Computed values

crystal	space group	theory	result
MoAl4	I4/m, No. 87	HISS+SOC	unit cell volume (Z = 2) 149.5 Å³
Cd2ZnI6	P-3m1, No. 164	PBE+D3(BJ)	unit cell volume 308.0 Å³; number of formula units Z 1
CaY6ThC10	Pm, No. 6	DFT (PBEsol)	unit cell volume (36 atoms) 573.8 Å³; volume per atom 15.94 Å³
HfTi2S6	C2/m, No. 12	MACE-MPA-0+D3(BJ) (machine-learned potential)	unit cell volume 357.1 Å³; number of atoms in the cell 18; volume per atom 19.84 Å³
MgIn4P4Te	Imm2, No. 44	r2SCAN+rVV10	unit cell volume 537.2 Å³; number of formula units Z 2; volume per atom 26.86 Å³
InCr2VO8	C2/m, No. 12	PBE+U	unit-cell volume (24 atoms) 385.4 Å³
SbNbSe4	C2/m	rev-vdW-DF2	unit cell volume 620.3 Å³; number of atoms in the cell 24
CaZrTa2O6	Pmmm, No. 47	r2SCANh	volume of the conventional unit cell (Z = 4) 494.8 Å³; volume per atom 12.37 Å³
SnGeO2	Cm, No. 8	rev-vdW-DF2	unit cell volume 265.0 Å³; number of formula units Z 4
tantalum diselenide	R-3m, No. 166	PBE+D3(BJ)	cell volume (hexagonal axes, Z = 3) 193.3 Å³
Na3AsF6	C2/m, No. 12	r2SCAN meta-GGA	unit cell volume 570.8 Å³; number of formula units Z 4; volume per atom 14.27 Å³
Mg2HgSe2Te	Cm, No. 8	WC	unit-cell volume (12 atoms) 349.3 Å³; volume per atom 29.11 Å³
C9H11NO3	P1, No. 1	PET-MAD-S 1.6+D3(BJ) (machine-learned potential)	unit cell volume 216.5 Å³; number of formula units Z 1
GeHfO4	P312, No. 149	DFT (PBEsol)	volume of the conventional unit cell 301.1 Å³; number of atoms in the cell 12
CaF2	Fm-3m	r2SCAN+rVV10	unit cell volume 159.0 Å³; number of formula units Z 4
Lu3CuS3Te2	P-62m, No. 189	PET-OMAD-S (machine-learned potential)	conventional cell volume (Z = 1) 314.6 Å³